Calculated properties

rev-vdW-DF2 gives PmO(NO3) (Pmmn) (remark: 4f moments left out) a net moment of 0.00 μB/formula unit.
r²SCAN predicts that LiF (P42/mnm) has a total magnetic moment per formula unit of 0.00 μB.
SCAN gives Ni7Ag (Fm-3m) (remark: another spin order may be lower) a net magnetic moment of 4.98 μB per formula unit.
r2SCAN+rVV10 gives SrCu2Cl6 (P-1) a total magnetization of 0.00 μB per formula unit.